Crystal  Symmetry  Theory  Result
GdY7O12  I212121  r2SCAN  band-gap shift per unit pressure 17.8 meV/GPa; calculated slope of E_g versus the natural logarithm of volume -2.64 eV; calculated change in the smallest direct energy gap per unit volumetric strain -3.05 eV; volume scaling exponent of the magnetic moment 0.02; bulk modulus 148 GPa
triclinic AlPSSe3  P1, no. 1  r2SCAN+rVV10  band-gap shift per unit pressure -122 meV/GPa; calculated slope of E_g versus the natural logarithm of volume 3.11 eV; calculated change in the smallest direct energy gap per unit volumetric strain 0.30 eV; bulk modulus 25.5 GPa
trigonal FeMoTe2  P3m1, no. 156  r2SCAN+rVV10  band-gap shift per unit pressure -22.6 meV/GPa; calculated slope of E_g versus the natural logarithm of volume 0.76 eV; calculated change in the smallest direct energy gap per unit volumetric strain 1.66 eV; volume scaling exponent of the magnetic moment 2.47; bulk modulus 33.4 GPa
monoclinic AsLiO3  C2/c, no. 15  r2SCAN  band-gap shift per unit pressure 21.7 meV/GPa; calculated slope of E_g versus the natural logarithm of volume -1.03 eV; bulk modulus 47.4 GPa
SrCaCuO3  C2/m  r2SCAN  band-gap shift per unit pressure 0.5 meV/GPa; calculated slope of E_g versus the natural logarithm of volume -0.05 eV; calculated change in the smallest direct energy gap per unit volumetric strain -0.14 eV; volume scaling exponent of the magnetic moment 0.15; bulk modulus 113 GPa
Na3AlTe3  P21/c  r2SCAN+rVV10  band-gap shift per unit pressure -31.1 meV/GPa; calculated slope of E_g versus the natural logarithm of volume 0.60 eV; calculated change in the smallest direct energy gap per unit volumetric strain 0.16 eV; bulk modulus 19.2 GPa
monoclinic Ca2CuO6W  P21/c, no. 14  r2SCAN  band-gap shift per unit pressure -13.0 meV/GPa; calculated slope of E_g versus the natural logarithm of volume 1.90 eV; calculated change in the smallest direct energy gap per unit volumetric strain 1.73 eV; volume scaling exponent of the magnetic moment -0.04; bulk modulus 146 GPa
monoclinic F7SrTa  P21/m, no. 11  r2SCAN  band-gap shift per unit pressure 1.8 meV/GPa; calculated slope of E_g versus the natural logarithm of volume -0.11 eV; calculated change in the smallest direct energy gap per unit volumetric strain -0.33 eV; bulk modulus 58.6 GPa
PbBiCu4FeS6  Pmc21  r2SCAN  band-gap shift per unit pressure 4.5 meV/GPa; calculated slope of E_g versus the natural logarithm of volume -0.30 eV; calculated change in the smallest direct energy gap per unit volumetric strain 0.13 eV; volume scaling exponent of the magnetic moment 0.29; bulk modulus 67.4 GPa